Simulation summary

| Compound | Space group | Method | Result |
|---|---|---|---|
| Fe$_{2}$NaI$_{2}$Br$_{6}$ | P$\bar{1}$, No. 2 | hybrid DFT (HSE06) | magnitude of the largest Fe magnetic moment within atomic spheres 3.89 μB; magnitude of the largest I magnetic moment within atomic spheres 0.16 μB; magnitude of the largest Br magnetic moment within atomic spheres 0.14 μB |
| Ag$_{2}$KCs$_{3}$F$_{9}$ | P$\bar{3}$m1, No. 164 | hybrid DFT (HSE06) | magnitude of the largest Ag magnetic moment within atomic spheres 0.76 μB; magnitude of the largest F magnetic moment within atomic spheres 0.20 μB |
| CuLaSrO$_{4}$ | I4mm, No. 107 | hybrid DFT (HSE06) | magnitude of the largest Cu magnetic moment within atomic spheres 0.98 μB; magnitude of the largest O magnetic moment within atomic spheres 0.17 μB |
| CdCu$_{2}$O$_{3}$ | Pmmn, No. 59 | hybrid DFT (HSE06) | magnitude of the largest Cu magnetic moment within atomic spheres 0.69 μB |
| AgK$_{2}$Cl$_{4}$ | P4/mmm, No. 123 | hybrid DFT (HSE06) | magnitude of the largest Ag magnetic moment within atomic spheres 0.38 μB; magnitude of the largest Cl magnetic moment within atomic spheres 0.13 μB |
| PtK$_{3}$O$_{2}$ | Pnnm, No. 58 | hybrid DFT (HSE06) | magnitude of the largest Pt magnetic moment within atomic spheres 0.43 μB; magnitude of the largest O magnetic moment within atomic spheres 0.20 μB |
| Fe$_{2}$P$_{2}$O$_{7}$ | C2/m, No. 12 | hybrid DFT (HSE06) | magnitude of the largest Fe magnetic moment within atomic spheres 3.49 μB |
| CoCu$_{3}$Rb$_{2}$F$_{12}$ | C2/m, No. 12 | hybrid DFT (HSE06) | magnitude of the largest Co magnetic moment within atomic spheres 3.14 μB; magnitude of the largest Cu magnetic moment within atomic spheres 1.14 μB; magnitude of the largest F magnetic moment within atomic spheres 0.15 μB |
| UGaRbBr$_{6}$ | P$\bar{3}$1c, No. 163 | hybrid DFT (HSE06) | magnitude of the largest U magnetic moment within atomic spheres 1.95 μB |
| VFeLaSrO$_{6}$ | P1, No. 1 | hybrid DFT (HSE06) | magnitude of the largest Fe magnetic moment within atomic spheres 3.99 μB; magnitude of the largest V magnetic moment within atomic spheres 0.76 μB |
| TiSrH$_{5}$ | Pnma, No. 62 | hybrid DFT (HSE06) | magnitude of the largest Ti magnetic moment within atomic spheres 0.48 μB |
| trigonal NiSiF6 | P-31c, No. 163 | hybrid DFT (HSE06) | magnitude of the largest Ni magnetic moment within atomic spheres 1.79 μB |
| TiSc$_{3}$Mg$_{2}$S$_{8}$ | R$\bar{3}$m, No. 166 | hybrid DFT (HSE06) | magnitude of the largest Ti magnetic moment within atomic spheres 0.81 μB |
| calcite-type CrBO$_{3}$ | - | hybrid DFT (HSE06) | magnitude of the largest Cr magnetic moment within atomic spheres 2.51 μB |
| rutile-type VF$_{2}$ | - | hybrid DFT (HSE06) | magnitude of the largest V magnetic moment within atomic spheres 2.28 μB |
| ZnCa$_{3}$P | Pnma, No. 62 | hybrid DFT (HSE06) | magnitude of the largest Zn magnetic moment within atomic spheres 0.18 μB |
| MoTiCa$_{2}$O$_{6}$ | P$\bar{1}$, No. 2 | hybrid DFT (HSE06) | magnitude of the largest Mo magnetic moment within atomic spheres 1.02 μB |
| Th$_{2}$CeLaN$_{4}$ | P2/m, No. 10 | hybrid DFT (HSE06) | magnitude of the largest Ce magnetic moment within atomic spheres 0.94 μB |
| K$_{3}$Fe$_{5}$P$_{6}$O$_{24}$ | C2/c, No. 15 | hybrid DFT (HSE06) | magnitude of the largest Fe magnetic moment within atomic spheres 4.08 μB; magnitude of the largest O magnetic moment within atomic spheres 0.12 μB |
| Mo$_{2}$LaCaO$_{8}$ | I$\bar{4}$, No. 82 | hybrid DFT (HSE06) | magnitude of the largest Mo magnetic moment within atomic spheres 0.45 μB |
| MoMgF$_{5}$ | P2$_{1}$/c, No. 14 | hybrid DFT (HSE06) | magnitude of the largest Mo magnetic moment within atomic spheres 1.68 μB |
| NiPtHfO6 | P42nm | hybrid DFT (HSE06) | magnitude of the largest Ni magnetic moment within atomic spheres 1.67 μB; magnitude of the largest Pt magnetic moment within atomic spheres 0.56 μB; magnitude of the largest O magnetic moment within atomic spheres 0.18 μB |
| ThCu$_{2}$NaCl$_{8}$ | P$\bar{1}$, No. 2 | hybrid DFT (HSE06) | magnitude of the largest Cu magnetic moment within atomic spheres 0.36 μB |
| MoLaSr$_{2}$O$_{6}$ | C2/m, No. 12 | hybrid DFT (HSE06) | magnitude of the largest Mo magnetic moment within atomic spheres 0.51 μB |